Calculated properties

Formula, Space group, Theory, Result
hexagonal Zr5Sn3B (zirconium tin boride), P63/mcm, r²SCAN, plasma frequency 2.69 eV; rms Fermi velocity 3.28 ×10⁵ m/s; resistivity times mean free path 24.2 ×10⁻¹⁶ Ω m²; lowest plasma frequency 1.84 eV; highest plasma frequency 3.86 eV; resistivity times mean free path along best axis 12.4 ×10⁻¹⁶ Ω m²
Sr2Ca2Ni3C5, C2/m, r²SCAN, plasma frequency 1.56 eV; rms Fermi velocity 2.60 ×10⁵ m/s; resistivity times mean free path 59.0 ×10⁻¹⁶ Ω m²; lowest plasma frequency 0.95 eV; highest plasma frequency 1.88 eV; resistivity times mean free path along best axis 38.3 ×10⁻¹⁶ Ω m²
trigonal FeTiIrO6 (iron titanium iridium oxide), P-31c, r²SCAN+U, plasma frequency 0.98 eV; rms Fermi velocity 1.14 ×10⁵ m/s; resistivity times mean free path 64.5 ×10⁻¹⁶ Ω m²; lowest plasma frequency 0.88 eV; highest plasma frequency 1.03 eV; resistivity times mean free path along best axis 62.4 ×10⁻¹⁶ Ω m²
tetragonal LiPd4HgP (lithium palladium mercury phosphide), P4/mmm, r²SCAN, plasma frequency 4.10 eV; rms Fermi velocity 6.61 ×10⁵ m/s; resistivity times mean free path 20.8 ×10⁻¹⁶ Ω m²; lowest plasma frequency 3.81 eV; highest plasma frequency 4.61 eV; resistivity times mean free path along best axis 16.2 ×10⁻¹⁶ Ω m²
orthorhombic Y4MgAg3 intermetallic, Pmmm, r²SCAN, plasma frequency 3.38 eV; rms Fermi velocity 3.78 ×10⁵ m/s; resistivity times mean free path 18.3 ×10⁻¹⁶ Ω m²; lowest plasma frequency 2.98 eV; highest plasma frequency 4.00 eV; resistivity times mean free path along best axis 13.5 ×10⁻¹⁶ Ω m²
tetragonal LaFe2Ga2C (lanthanum iron gallium carbide), P4/mmm, r²SCAN, plasma frequency 2.56 eV; rms Fermi velocity 3.04 ×10⁵ m/s; resistivity times mean free path 26.0 ×10⁻¹⁶ Ω m²; lowest plasma frequency 1.95 eV; highest plasma frequency 2.82 eV; resistivity times mean free path along best axis 22.8 ×10⁻¹⁶ Ω m²
Ba2Sr3Ag4, P21/c, r²SCAN, plasma frequency 2.09 eV; rms Fermi velocity 3.07 ×10⁵ m/s; resistivity times mean free path 36.6 ×10⁻¹⁶ Ω m²; lowest plasma frequency 1.86 eV; highest plasma frequency 2.22 eV; resistivity times mean free path along best axis 33.0 ×10⁻¹⁶ Ω m²
monoclinic Ti4Ir2Pd3 intermetallic, C2/m, r²SCAN, plasma frequency 2.73 eV; rms Fermi velocity 2.31 ×10⁵ m/s; resistivity times mean free path 17.3 ×10⁻¹⁶ Ω m²; lowest plasma frequency 2.40 eV; highest plasma frequency 3.14 eV; resistivity times mean free path along best axis 13.5 ×10⁻¹⁶ Ω m²
Ca2Au6Sn, P-3m1, r²SCAN, plasma frequency 5.08 eV; rms Fermi velocity 8.46 ×10⁵ m/s; resistivity times mean free path 16.9 ×10⁻¹⁶ Ω m²; lowest plasma frequency 3.87 eV; highest plasma frequency 5.58 eV; resistivity times mean free path along best axis 14.4 ×10⁻¹⁶ Ω m²
tetragonal HfPt4Zn2Ga intermetallic, P4/mmm, r²SCAN, plasma frequency 5.91 eV; rms Fermi velocity 9.08 ×10⁵ m/s; resistivity times mean free path 13.1 ×10⁻¹⁶ Ω m²; lowest plasma frequency 1.92 eV; highest plasma frequency 7.11 eV; resistivity times mean free path along best axis 9.09 ×10⁻¹⁶ Ω m²
tetragonal Ti3B2 (titanium boride), P4/mbm, r²SCAN, plasma frequency 2.39 eV; rms Fermi velocity 2.24 ×10⁵ m/s; resistivity times mean free path 20.7 ×10⁻¹⁶ Ω m²; lowest plasma frequency 2.24 eV; highest plasma frequency 2.46 eV; resistivity times mean free path along best axis 18.5 ×10⁻¹⁶ Ω m²
tetragonal Sr5Au3 intermetallic, I4/mcm, r²SCAN, plasma frequency 2.25 eV; rms Fermi velocity 3.44 ×10⁵ m/s; resistivity times mean free path 36.3 ×10⁻¹⁶ Ω m²; lowest plasma frequency 2.08 eV; highest plasma frequency 2.33 eV; resistivity times mean free path along best axis 34.0 ×10⁻¹⁶ Ω m²
SrRuGe3, I4mm, r²SCAN, plasma frequency 3.93 eV; rms Fermi velocity 4.77 ×10⁵ m/s; resistivity times mean free path 16.4 ×10⁻¹⁶ Ω m²; lowest plasma frequency 3.71 eV; highest plasma frequency 4.04 eV; resistivity times mean free path along best axis 15.4 ×10⁻¹⁶ Ω m²
cubic Fe2WAl intermetallic, Fm-3m, r²SCAN, plasma frequency 4.04 eV; rms Fermi velocity 4.72 ×10⁵ m/s; resistivity times mean free path 15.2 ×10⁻¹⁶ Ω m²
monoclinic Pd3PtZn6 intermetallic, P21/m, r²SCAN, plasma frequency 5.83 eV; rms Fermi velocity 8.09 ×10⁵ m/s; resistivity times mean free path 12.5 ×10⁻¹⁶ Ω m²; lowest plasma frequency 4.05 eV; highest plasma frequency 7.37 eV; resistivity times mean free path along best axis 8.10 ×10⁻¹⁶ Ω m²
rhombohedral CaPt6Al12 intermetallic, R-3m, r²SCAN, plasma frequency 1.77 eV; rms Fermi velocity 3.87 ×10⁵ m/s; resistivity times mean free path 66.3 ×10⁻¹⁶ Ω m²; lowest plasma frequency 1.67 eV; highest plasma frequency 1.95 eV; resistivity times mean free path along best axis 55.1 ×10⁻¹⁶ Ω m²
trigonal Ba3ScTi2O8 (barium scandium titanium oxide), P-3m1, r²SCAN+U, plasma frequency 1.26 eV; rms Fermi velocity 2.03 ×10⁵ m/s; resistivity times mean free path 65.8 ×10⁻¹⁶ Ω m²; lowest plasma frequency 0.82 eV; highest plasma frequency 1.44 eV; resistivity times mean free path along best axis 50.4 ×10⁻¹⁶ Ω m²
monoclinic Sc8RuAg2 intermetallic, C2/m, r²SCAN, plasma frequency 1.02 eV; rms Fermi velocity 1.76 ×10⁵ m/s; resistivity times mean free path 91.1 ×10⁻¹⁶ Ω m²; lowest plasma frequency 0.81 eV; highest plasma frequency 1.12 eV; resistivity times mean free path along best axis 74.4 ×10⁻¹⁶ Ω m²
orthorhombic CrTe2 (chromium ditelluride), Cmce, r²SCAN+rVV10, plasma frequency 3.80 eV; rms Fermi velocity 5.79 ×10⁵ m/s; resistivity times mean free path 20.4 ×10⁻¹⁶ Ω m²; lowest plasma frequency 2.68 eV; highest plasma frequency 4.48 eV; resistivity times mean free path along best axis 14.7 ×10⁻¹⁶ Ω m²
AgSBr3, P-1, r²SCAN+rVV10, plasma frequency 1.81 eV; rms Fermi velocity 3.59 ×10⁵ m/s; resistivity times mean free path 55.5 ×10⁻¹⁶ Ω m²; lowest plasma frequency 0.30 eV; highest plasma frequency 2.94 eV; resistivity times mean free path along best axis 21.7 ×10⁻¹⁶ Ω m²
tetragonal Ti2Ni2In intermetallic, P4/mbm, r²SCAN, plasma frequency 3.46 eV; rms Fermi velocity 3.55 ×10⁵ m/s; resistivity times mean free path 15.6 ×10⁻¹⁶ Ω m²; lowest plasma frequency 2.06 eV; highest plasma frequency 5.24 eV; resistivity times mean free path along best axis 7.30 ×10⁻¹⁶ Ω m²
orthorhombic Ca3Hg intermetallic, Pnma, r²SCAN, plasma frequency 2.11 eV; rms Fermi velocity 3.58 ×10⁵ m/s; resistivity times mean free path 44.0 ×10⁻¹⁶ Ω m²; lowest plasma frequency 2.10 eV; highest plasma frequency 2.11 eV; resistivity times mean free path along best axis 40.9 ×10⁻¹⁶ Ω m²
tetragonal ScMnGa5 intermetallic, P4/mmm, r²SCAN, plasma frequency 3.91 eV; rms Fermi velocity 5.20 ×10⁵ m/s; resistivity times mean free path 18.0 ×10⁻¹⁶ Ω m²; lowest plasma frequency 3.81 eV; highest plasma frequency 4.09 eV; resistivity times mean free path along best axis 15.9 ×10⁻¹⁶ Ω m²
tetragonal TbNi2Ge2 (terbium nickel germanide), I4/mmm, r²SCAN, plasma frequency 4.91 eV; rms Fermi velocity 4.93 ×10⁵ m/s; resistivity times mean free path 11.2 ×10⁻¹⁶ Ω m²; lowest plasma frequency 4.42 eV; highest plasma frequency 5.76 eV; resistivity times mean free path along best axis 9.15 ×10⁻¹⁶ Ω m²
orthorhombic ordered Hf0.5Zr0.5Sn2, Amm2, r²SCAN, plasma frequency 3.25 eV; rms Fermi velocity 5.66 ×10⁵ m/s; resistivity times mean free path 28.3 ×10⁻¹⁶ Ω m²; lowest plasma frequency 2.11 eV; highest plasma frequency 3.76 eV; resistivity times mean free path along best axis 21.9 ×10⁻¹⁶ Ω m²
orthorhombic NdZn2 intermetallic, Imma, r²SCAN, plasma frequency 3.81 eV; rms Fermi velocity 3.79 ×10⁵ m/s; resistivity times mean free path 14.1 ×10⁻¹⁶ Ω m²; lowest plasma frequency 3.50 eV; highest plasma frequency 4.00 eV; resistivity times mean free path along best axis 13.0 ×10⁻¹⁶ Ω m²
tetragonal MgIn4Ga4 intermetallic, I4/mmm, r²SCAN, plasma frequency 8.14 eV; rms Fermi velocity 11.7 ×10⁵ m/s; resistivity times mean free path 9.32 ×10⁻¹⁶ Ω m²; lowest plasma frequency 8.05 eV; highest plasma frequency 8.31 eV; resistivity times mean free path along best axis 8.78 ×10⁻¹⁶ Ω m²
SrRu2Ga3, Cmcm, r²SCAN, plasma frequency 3.28 eV; rms Fermi velocity 3.80 ×10⁵ m/s; resistivity times mean free path 19.4 ×10⁻¹⁶ Ω m²; lowest plasma frequency 2.34 eV; highest plasma frequency 3.94 eV; resistivity times mean free path along best axis 13.3 ×10⁻¹⁶ Ω m²
monoclinic Sr3Pd3Ga8 intermetallic, C2/m, r²SCAN, plasma frequency 3.24 eV; rms Fermi velocity 4.96 ×10⁵ m/s; resistivity times mean free path 25.4 ×10⁻¹⁶ Ω m²; lowest plasma frequency 2.23 eV; highest plasma frequency 4.24 eV; resistivity times mean free path along best axis 14.9 ×10⁻¹⁶ Ω m²
tetragonal La2IrPd3Ge4 (lanthanum iridium palladium germanide), P-4m2, r²SCAN, plasma frequency 3.89 eV; rms Fermi velocity 4.50 ×10⁵ m/s; resistivity times mean free path 15.5 ×10⁻¹⁶ Ω m²; lowest plasma frequency 1.48 eV; highest plasma frequency 4.65 eV; resistivity times mean free path along best axis 10.9 ×10⁻¹⁶ Ω m²
monoclinic FeRh6B3 (iron rhodium boride), Cm, r²SCAN, plasma frequency 1.97 eV; rms Fermi velocity 1.61 ×10⁵ m/s; resistivity times mean free path 22.7 ×10⁻¹⁶ Ω m²; lowest plasma frequency 1.79 eV; highest plasma frequency 2.10 eV; resistivity times mean free path along best axis 20.7 ×10⁻¹⁶ Ω m²
Ti6Pt5Cu, C2/m, r²SCAN, plasma frequency 3.74 eV; rms Fermi velocity 3.57 ×10⁵ m/s; resistivity times mean free path 13.5 ×10⁻¹⁶ Ω m²; lowest plasma frequency 3.23 eV; highest plasma frequency 4.25 eV; resistivity times mean free path along best axis 11.3 ×10⁻¹⁶ Ω m²